Task: estimate the PBE result for Zr2Cr2WRe [C2/m].
Answer: volume of the unit cell (Z = 2) 200.2 Å³